| Formula | Symmetry | Theory | Energy offset between the first and second valence bands [eV] |
|---|---|---|---|
| Sr2ClF3 | P-3m1 | r2SCAN | 0.00 |
| Ca2BiF | P4/nmm | r2SCAN | 0.00 |
| Cs2AgAlCl6 | P-3m1 | r2SCAN+rVV10 | 0.00 |
| Cs2PbCd2S4 | C2/m | r2SCAN+rVV10 | 0.78 |
| C8H16HgN6S2 | C2/c | r2SCAN+rVV10 | 0.00 |
| IrGeP | Pmn21 | r2SCAN | 0.00 |
| Na2LaIrH8 | P-3m1 | r2SCAN | 1.22 |
| Li2ZnSnO4 | Pc | r2SCAN | 0.00 |
| HgCdTe2 | Pmn21 | r2SCAN+rVV10 | 0.00 |
| ZnSnWO6 | P-31c | r2SCAN | 0.00 |
| C10H21NO7 | P21 | r2SCAN+rVV10 | 0.00 |
| RhPSe | P21/c | r2SCAN | 0.46 |
| CsNaMg2Bi2 | P4mm | r2SCAN+rVV10 | 0.00 |
| K2B4O5(OH)4 | Pbcn | r2SCAN | 0.00 |
| C14H19CrNO2S2 | P-1 | r2SCAN+rVV10 | 0.01 |
| Rb2BeGeO4 | Fddd | r2SCAN | 0.00 |
| Rb6US6 | R-3 | r2SCAN+rVV10 | 0.00 |
| tribarium phosphate | P21/c | r2SCAN | 0.00 |
| stillwellite-type PrGeBO5 | P31 | r2SCAN | 0.45 |
| Al2Se2S | I41md | r2SCAN+rVV10 | 0.00 |
| C18H13ClN2O | P-1 | r2SCAN+rVV10 | 0.04 |
| Tl3Ca2PaS6 | C2/m | r2SCAN+rVV10 | 0.59 |
| C12H10N4 | P21/c | r2SCAN+rVV10 | 0.00 |
| C10H11N3O2 | P-1 | r2SCAN+rVV10 | 0.23 |
| ScGa2Cl5 | C2/c | r2SCAN+rVV10 | 0.06 |
| K3Ac2InS6 | C2/m | r2SCAN+rVV10 | 0.00 |
| C8H4Br6 | C2/c | r2SCAN+rVV10 | 0.00 |
| CaZnSnAs2 | Cmc21 | r2SCAN | 0.04 |
| Zn3GaB6PO12 | R3m | r2SCAN | 0.00 |
| C4H13Na5O16P2 | C2/c | r2SCAN+rVV10 | 0.00 |
| Rb3ScSb2Te6 | C2/m | r2SCAN+rVV10 | 0.32 |
| O3-NaRhO2 | R-3m | r2SCAN | 0.66 |